amorphous Al–O (40 at.% Al and 60 at.% O), Si_O, mean of the individual site values
functional: hybrid DFT (HSE06)
remark: this method missed its lab check; a learned potential made the glass; often inside a band
unrelaxed charge transition level from E_VBM, -1 → -2 in the -1 geometry: 6.21 eV
vertical defect level below E_c, charge state -1 to -2: -0.74 eV